With r²SCAN + spin-orbit coupling, we obtain for electrons in InGaSnO5 (space group P2/m) a Seebeck coefficient S at T = 900 K and doping concentration 1e+18 cm⁻³ of -462 μV/K, a Seebeck coefficient S at T = 900 K and doping concentration 1e+19 cm⁻³ of -268 μV/K and a Seebeck coefficient S at T = 900 K and doping concentration 1e+20 cm⁻³ of -104 μV/K.

With HSE06 + spin-orbit coupling, we obtain for free holes in BaZrTeO6 (space group P-31c) a Seebeck coefficient S at T = 900 K and doping concentration 1e+18 cm⁻³ of 811 μV/K, a Seebeck coefficient S at T = 900 K and doping concentration 1e+19 cm⁻³ of 612 μV/K, a Seebeck coefficient S at T = 900 K and doping concentration 1e+20 cm⁻³ of 414 μV/K and a Seebeck coefficient S at T = 900 K and doping concentration 1e+21 cm⁻³ of 218 μV/K.

With HSE06 + spin-orbit coupling, we obtain for free carriers (electrons) in BaLaCuSe3 (space group Cmcm) a Seebeck coefficient S at T = 900 K and doping concentration 1e+18 cm⁻³ of -566 μV/K, a Seebeck coefficient S at T = 900 K and doping concentration 1e+19 cm⁻³ of -369 μV/K and a Seebeck coefficient S at T = 900 K and doping concentration 1e+20 cm⁻³ of -183 μV/K.

Calculations on free carriers (electrons) in La4Ge3 (space group I-43d) with HSE06 + spin-orbit coupling yield a Seebeck coefficient S at T = 900 K and doping concentration 1e+18 cm⁻³ of 35 μV/K, a Seebeck coefficient S at T = 900 K and doping concentration 1e+19 cm⁻³ of 30 μV/K, a Seebeck coefficient S at T = 900 K and doping concentration 1e+20 cm⁻³ of -20 μV/K and a Seebeck coefficient S at T = 900 K and doping concentration 1e+21 cm⁻³ of -124 μV/K.

Calculations on free holes in Sr3W2O9 (space group R-3c) with r²SCAN + spin-orbit coupling yield a Seebeck coefficient S at T = 900 K and doping concentration 1e+18 cm⁻³ of 758 μV/K, a Seebeck coefficient S at T = 900 K and doping concentration 1e+19 cm⁻³ of 560 μV/K, a Seebeck coefficient S at T = 900 K and doping concentration 1e+20 cm⁻³ of 362 μV/K and a Seebeck coefficient S at T = 900 K and doping concentration 1e+21 cm⁻³ of 168 μV/K.